{"compound": "SnGeS4", "space_group": "C2/m", "system": "(001) surface", "method": "HSE06, with the vacuum from r2SCAN+rVV10", "surface ionisation energy by HSE06 [eV]": 7.05, "surface electron affinity by HSE06 at the most stable face [eV]": 5.13}
{"compound": "alpha-GeTe", "space_group": "R3m", "system": "(01-15) surface", "method": "HSE06, with the vacuum from r2SCAN+rVV10", "surface ionisation energy by HSE06 [eV]": 4.71, "surface electron affinity by HSE06 [eV]": 3.93, "lab value": "GeTe (R3m): surface electron affinity = 4.2 eV (2e+20 carriers per cm³, from Al-Al2O3-GeTe junction, tunnelling)"}
{"compound": "CsNaO", "space_group": "P4/nmm", "system": "(001) surface", "method": "HSE06, with the vacuum from r2SCAN+rVV10", "surface ionisation energy by HSE06 [eV]": 2.07, "surface electron affinity by HSE06 at the most stable face [eV]": -1.85}
{"compound": "UTeO6", "space_group": "P2_1/c", "system": "(001) surface", "method": "HSE06, with the vacuum from r2SCAN+rVV10", "surface ionisation energy by HSE06 [eV]": 9.68, "surface electron affinity by HSE06 at the most stable face [eV]": 6.32}
{"compound": "HfO(TeO3)", "space_group": "P2_1/c", "system": "(100) surface", "method": "HSE06, with the vacuum from r2SCAN+rVV10", "surface ionisation energy by HSE06 [eV]": 6.42, "surface electron affinity by HSE06 at the most stable face [eV]": 1.41}
{"compound": "ilmenite NaBiO3", "space_group": "R-3", "system": "(0001) surface", "method": "HSE06, with the vacuum from r2SCAN+rVV10", "surface ionisation energy by HSE06 [eV]": 6.86, "surface electron affinity by HSE06 at the most stable face [eV]": 4.18}
{"compound": "SnGeO2", "space_group": "P21", "system": "(001) surface", "method": "HSE06, with the vacuum from r2SCAN+rVV10", "surface ionisation energy by HSE06 [eV]": 5.48, "surface electron affinity by HSE06 [eV]": 3.05}
{"compound": "CsTlSnCl6", "space_group": "F-43m", "system": "(111) surface, against: GaAs", "method": "HSE06, with the vacuum from r2SCAN+rVV10", "surface ionisation energy by HSE06 [eV]": 7.93, "surface electron affinity by HSE06 [eV]": 4.11}
{"compound": "CdGa2S4", "space_group": "I-4", "system": "(100) surface", "method": "HSE06, with the vacuum from r2SCAN+rVV10", "surface ionisation energy by HSE06 [eV]": 7.85, "surface electron affinity by HSE06 at the most stable face [eV]": 4.41}
{"compound": "K3CuO2", "space_group": "I4/mmm", "system": "(100) surface", "method": "HSE06, with the vacuum from r2SCAN+rVV10", "surface ionisation energy by HSE06 [eV]": 3.79, "surface electron affinity by HSE06 [eV]": 1.02}
{"compound": "AlSb", "space_group": "F-43m", "system": "(110) surface", "method": "HSE06, with the vacuum from r2SCAN+rVV10", "surface ionisation energy by HSE06 [eV]": 5.17, "surface electron affinity by HSE06 [eV]": 3.46, "lab value": "surface ionisation energy = 5.15 eV (single crystal, (110) face, photoelectric threshold), surface electron affinity = 3.65 eV (single crystal, (110) face, photoelectric threshold minus gap)"}
{"compound": "Cu4TeI2", "space_group": "P-3m1", "system": "(0001) surface", "method": "HSE06, with the vacuum from r2SCAN+rVV10", "surface ionisation energy by HSE06 [eV]": 4.31, "surface electron affinity by HSE06 at the most stable face [eV]": 2.71}
{"compound": "Li5ReO6", "space_group": "C2/m", "system": "(11-1) surface", "method": "HSE06, with the vacuum from r2SCAN+rVV10", "surface ionisation energy by HSE06 [eV]": 7.30, "surface electron affinity by HSE06 at the most stable face [eV]": 3.68}
{"compound": "Tl2SnCl4F2", "space_group": "C2/m", "system": "(011) surface, against: GaAs", "method": "HSE06, with the vacuum from r2SCAN+rVV10", "surface ionisation energy by HSE06 [eV]": 7.50, "surface electron affinity by HSE06 [eV]": 3.52}
{"compound": "K6CuBiO2", "space_group": "C2/m", "system": "(100) surface", "method": "HSE06, with the vacuum from r2SCAN+rVV10", "surface ionisation energy by HSE06 [eV]": 1.96, "surface electron affinity by HSE06 [eV]": 0.77}
{"compound": "RbInO", "space_group": "C2/m", "system": "(001) surface", "method": "HSE06, with the vacuum from r2SCAN+rVV10", "surface ionisation energy by HSE06 [eV]": 2.08, "surface electron affinity by HSE06 [eV]": 0.91}